Simulation summary

Calculations on AgCuZr4 (space group P4/mmm) with r2SCAN yield a wavelength (dip in reflectance) of 560 nm and a reflectance (dip in reflectance) of 56 %.

Calculations on AlKH4 (space group I41/a) with r2SCAN + SOC yield a valence spin splitting of 0.00 meV, a valence spin splitting coefficient α of 0.00 eV Å, a conduction spin splitting of 0.00 meV and a conduction spin splitting coefficient α of 0.00 eV Å.

With HSE06, we obtain for InIr2Y2 (space group Immm) ((100) plane strained biaxially by +3%, remaining dimensions unchanged) (remark: without LO-TO splitting) a top optical phonon of 174 cm-1.

Calculations on Ti2ZrGe (space group P42/n) with r2SCAN yield a bulk modulus of 119 GPa.